* La$_{13}$Cs$_{11}$N$_{2}$Se$_{18}$S$_{5}$ (Pm, no. 6): r2SCAN meta-GGA unit cell volume (49 atoms) 1679 Å³